Calculated properties

crystal, symmetry, method, E_form [eV/atom]
Ta2RuNi, No. 123, PET-OMat-S (machine-learned potential), -0.22